Calculated properties

## Ti3Sn2O10 in Cmm2
r²SCAN results
net moment per formula unit: 0.00 μB

## RbY(SeO4)2 in P-3m1
r²SCAN+rVV10 results
net moment per formula unit: 0.00 μB

## CoI2O6 in P21
HSE12 results
net moment per formula unit: 3.00 μB

## Zr2F7 in P21/m
GGA-PBE results
net moment per formula unit: 0.00 μB

## YScFe4 in F-43m
PBE+rVV10L results
net moment per formula unit: 5.44 μB

## SrY3Te4 in Pm-3m
r²SCAN results
net moment per formula unit: 0.00 μB

## caesium magnesium fluoride in R-3m
HSE results
net moment per formula unit: 0.00 μB

## Mg3SnO in Pm-3m
r²SCAN results
net moment per formula unit: 0.00 μB

## TiTaV2O6 in R3
GGA-PBEsol results
remark: another spin order may be lower
net moment per formula unit: 3.58 μB

## InSn4 in Cmmm
GGA-PBEsol results
net moment per formula unit: 0.00 μB

## thortveitite-type cadmium diarsenate
r²SCAN results
net moment per formula unit: 0.00 μB

## NaPd2Sb in Fm-3m
GGA-PBEsol results
net moment per formula unit: 0.00 μB

## Rb2Mn3Br8 in R-3m
r²SCAN+U+rVV10 results
net moment per formula unit: 15.00 μB

## Ta10Al6B in P-31m
r²SCAN results
net moment per formula unit: 0.00 μB

## Y2Mo3Si4 in P21/c
DFT-LDA results
net moment per formula unit: 0.00 μB

## Fe5Pt4Ni in Pmmm
optPBE-vdW results
net moment per formula unit: 15.87 μB

## yavapaiite-type BaGe(PO4)2 in C2/m
r²SCAN+rVV10 results
net moment per formula unit: 0.00 μB

## Fe3CoMn2 in C2/m
HSEsol results
remark: another spin order may be lower
net moment per formula unit: 17.34 μB

## Bi5Sb3C6H12Te10Cl4 in P1
rev-vdW-DF2 results
net moment per formula unit: 0.00 μB

## K2Zr3O7 in P21/m
r²SCAN+rVV10 results
net moment per formula unit: 0.00 μB

## Ba6GeO2 in C2/m
r²SCAN+rVV10 results
remark: the magnetic order is undecided
net moment per formula unit: 0.03 μB

## Mn2Fe5Ni in P4mm
MGGAC results
remark: another spin order may be lower
net moment per formula unit: 19.00 μB

## Sr2NpPuO6 in P21/c
r²SCAN+U results
net moment per formula unit: 7.0 μB

## Cu2IrO3 in C2/m
r²SCAN results
net moment per formula unit: 1.00 μB

## magnesium indium telluride in P-42m
rev-vdW-DF2 results
net moment per formula unit: 0.00 μB

## trirutile zinc tantalate
r²SCAN+D4 results
net moment per formula unit: 0.00 μB

## Gd2FeSbO7 in Imma
PBE+U results
net moment per formula unit: 0.00 μB

## Na3Sr9P7 in P-6
r²SCAN results
net moment per formula unit: 0.00 μB

## Mo3N4 in Cmcm
r²SCAN results
net moment per formula unit: 0.00 μB

## TiZn16Sn8Si7P32 in P-4
r²SCANh results
net moment per formula unit: 0.00 μB

## Ce2Ir12Si7 in P-6
r²SCAN results
net moment per formula unit: 0.00 μB

## Y18MnMo5O36 in P-3
r²SCAN+U results
remark: the magnetic order is undecided
net moment per formula unit: 3.0 μB